Computed values

At the DFT-r2SCAN level, orthorhombic Zr2Cr3Fe (Amm2, #38) shows a unit cell volume of 387.6 Å³ and a number of formula units Z of 4.

According to DFT-r2SCAN, orthorhombic HoIrSi (Pnma, #62) has a unit cell volume of 211.2 Å³, a number of atoms in the cell of 12 and a volume per atom of 17.60 Å³.

At the DFT-r2SCAN level, TaV5Si2 (P-4m2) shows a unit cell volume of 107.8 Å³ and a number of atoms in the cell of 8.

According to DFT-r2SCAN, β-YSF has a unit cell volume of 237.1 Å³ and a number of atoms in the cell of 12.

According to PET-OMat-S (machine-learned potential), tetragonal Y5LuRu4Ni2 (I4/mmm, #139) has a unit cell volume of 464.2 Å³ and a number of formula units Z of 2.

According to PET-OMat-S (machine-learned potential), BiSb (P63/mmc) has a unit cell volume of 132.0 Å³ and a number of atoms in the cell of 4.

At the r²SCAN+rVV10 level, K2MgGeS4 (Fddd) shows a unit cell volume of 1697 Å³, a number of atoms in the cell of 64 and a volume per atom of 26.52 Å³.

According to DFT-r2SCAN, Mg2CdSnTe4 (P2/m) has a unit cell volume of 227.1 Å³, a number of atoms in the cell of 8 and a volume per atom of 28.39 Å³.